TaNb4C5 [R-3m]
functional: DFT-PBE
unit cell volume (hexagonal axes, 30 atoms): 338.0 Å³